Task: estimate the r²SCAN result for Cu₃GeS₄ in #31.
Answer: E_hull 8 meV per atom, E_coh per atom 3.84 eV/atom, N(E_F) 0.51 per eV per atom, bare electronic specific heat coefficient γ 9.68 mJ/(mol K²) and theoretical density 4.52 g/cm^3

Task: estimate the r²SCAN result for Fe₂RhPd in #123.
Answer: E_hull 63 meV per atom, E_coh per atom 4.85 eV/atom, N(E_F) 0.52 per eV per atom, bare electronic specific heat coefficient γ 4.92 mJ/(mol K²) and theoretical density 9.74 g/cm^3

Q: What does r²SCAN give for MgIr₂Ga₃ in #65?
A: The E_hull is 75 meV per atom, the E_coh per atom is 4.54 eV/atom, the N(E_F) is 0.26 per eV per atom, the bare electronic specific heat coefficient γ is 3.66 mJ/(mol K²), the theoretical density is 9.63 g/cm^3 and the E_form (SOC) is -0.444 eV/atom.

Task: estimate the r²SCAN result for Nb5W4Mo in P4/mmm.
Answer: E_hull 23 meV per atom, E_coh per atom 7.02 eV/atom, N(E_F) 0.58 per eV per atom, bare electronic specific heat coefficient γ 13.6 mJ/(mol K²), theoretical density 12.83 g/cm^3 and E_form (SOC) -0.040 eV/atom